HgLiCsSe2 [No. 119] by LAK → unit cell volume 301.2 Å³, number of atoms in the cell 10
HgZnSSe [P3m1] by r²SCAN → unit cell volume 97.41 Å³, number of formula units Z 1
AlEuGeH [No. 156] by r²SCAN → unit cell volume 72.28 Å³, number of formula units Z 1
FeZr2Si2 [No. 12] by HSE06 → unit cell volume 316.3 Å³, number of formula units Z 4
Mo2Rh2Pt5 [C2/m] by r²SCAN → unit cell volume 267.3 Å³, number of formula units Z 2
BiHgCsF6 [No. 149] by r²SCAN+SOC → unit cell volume (Z = 1) 208.8 Å³
AgZr3N [No. 221] by r²SCAN → unit cell volume (Z = 1) 89.05 Å³
InCuCo [No. 194] by MACE-MPA-0 (machine-learned potential) → unit cell volume (Z = 2) 87.36 Å³
AgTlF6 [No. 84] by r²SCAN → unit cell volume 198.1 Å³, number of formula units Z 2, volume per atom 12.38 Å³
face-centered cubic Al by PBEsol → unit cell volume 64.70 Å³, number of atoms in the cell 4
B4P2AsSb [No. 38] by GFN1-xTB (tight binding) → unit cell volume 213.8 Å³, number of formula units Z 2
TaNbN2 [P-3m1] by PET-MAD-S 1.6 (machine-learned potential) → unit cell volume 85.17 Å³, number of atoms in the cell 8